Calculated properties

HSE06 + spin-orbit coupling run on Pb2Se5 (P1), electrons as charge carriers finished: peak relaxation-time-normalized power factor at 300 K = 20 ×10¹⁰ W/(m K² s), peak relaxation-time-normalized power factor at 600 K = 47 ×10¹⁰ W/(m K² s), peak relaxation-time-normalized power factor at 900 K = 67 ×10¹⁰ W/(m K² s)